Calculated properties

Ca2Al3Sn [Cm] by r²SCAN → ρ_calc 3.26 g/cm3, E_compound − E_competing phases 62 meV atom⁻¹, E_coh per atom 3.40 eV atom⁻¹, DOS(EF) 0.48 per eV per atom
ordered Ga0.25Al0.75N [R3m] by GGA-PBEsol → cell volume per atom 11 Å3/atom
Ba3Ag4Sn2 [C2/m], (0 0 1) surface, 9.3-Å-thick slab by HSE06 → density of states within about 0.2 eV of the Fermi energy 0.589 states/eV per atom
Ca3NbPd12 [P4/mmm] by r²SCAN → hyperbolic bandwidth 0.00 eV, average interband ε₂ between 800 and 2500 nm 33
ZrAuAl [P63mc] by HSE06 (remark: without LO-TO splitting) → ω_max(Γ) 317 cm⁻¹
RbBrCl4 [P-1] by r2SCAN+rVV10 → ΔE_hull 22 meV atom⁻¹, E_coh per atom 2.16 eV atom⁻¹, ρ_calc 2.75 g/cm3
Ca2WO5 [P21/c] by r²SCAN → ΔE_hull 41 meV atom⁻¹, E_coh per atom 6.25 eV atom⁻¹, ρ_calc 5.56 g/cm3, ΔEf with SOC -2.947 eV atom⁻¹
EuGdAl3O7 [P21] by r²SCAN → ΔE_hull 8 meV atom⁻¹, E_coh per atom 6.47 eV atom⁻¹, ρ_calc 5.34 g/cm3
MnPd14Cu [P4/mmm] by r²SCAN → Pd–Cu nearest-neighbor distance 2.72 Å, closest Pd–Pd contact distance 2.72 Å, Mn–Pd nearest-neighbor distance 2.73 Å
C26H32B2N2P2 [P-1] by HSE06 → calculated VBM–CBM gap 4.9 eV
BaEu2ZnO5 [Pnma] by r²SCAN → calculated VBM–CBM gap 0.2 eV
Cd3SnP2S2 [P-4] by r2SCAN+rVV10 → total magnetic moment per atom 0.0 μB/atom